Computed values

When ZrNb2Te6 (C2/m) is calculated with r2SCAN+rVV10, the quadrupole coupling size (Nb) is 41.5 MHz and the highest NQR line (Nb) is 6.42 MHz.